- (102) HgZn<sub>3</sub>Te<sub>4</sub> surface in I-42m, #121: r²SCAN surface energy per unit area 0.27 J/m^2
- (101) TiCoSi surface in Pnma, #62, Si termination above Ti: r²SCAN Si surface-atom displacement along the outward normal, referenced to the slab center -0.02 Å
- Fe2CoSn3 in Cmmm: r²SCAN number of 3d electrons per iron atom in filled states 6.8, mean energy of the filled iron 3d states measured from the Fermi level -3.01 eV, number of 3d electrons per cobalt atom in filled states 7.9, mean energy of the filled cobalt 3d states measured from the Fermi level -2.71 eV, number of 5s electrons per tin atom in filled states 1.5, mean energy of the filled tin 5s states measured from the Fermi level -8.02 eV
- HfCrB<sub>4</sub> in Pbam, #55: r²SCAN saturation magnetization 0.27 T, DOS spin polarization at E<sub>F</sub> 24 %
- (110) Sc<sub>6</sub>Zr<sub>2</sub>N surface in C2/c, #15, Sc termination above Sc and Zr: r²SCAN workfunction 3.09 eV
- LiTl3Zr2S6 in C2/m: r²SCAN mean Bader charge on lithium atoms 0.91 e, mean Bader charge on thallium atoms 0.63 e, mean Bader charge on zirconium atoms 2.20 e, mean Bader charge on sulfur atoms -1.20 e
- MgFeP in Pnma, #62: r²SCAN max. atomic-sphere spin moment m<sub>s</sub> 2.58 μ_B, average spin splitting within 1 eV below the valence band maximum 0.086 eV, mean spin splitting ⟨ΔE<sub>s</sub>⟩ of the empty bands (lowest 1 eV) 0.069 eV, maximum spin polarisation of the current 56 %, energy by which the best altermagnetic configuration is favored over the best non-altermagnetic one 42 meV per magnetic atom
- anti-CdI2-type Ti<sub>2</sub>O, dilute solid solution of iron: r²SCAN (remark: it replaces Ti; with a chemical potential of -0.33 eV for the replaced atom) solution energy E<sub>sol</sub> (elemental solute reference) 1.65 eV